First-principles data

r²SCAN gives monoclinic Sn$_{3}$Zn$_{3}$Cu$_{6}$Se$_{4}$S$_{8}$ (space group Cm) (anion: S) an energy of hydrolysis to H2S of 0.16 eV per H₂O.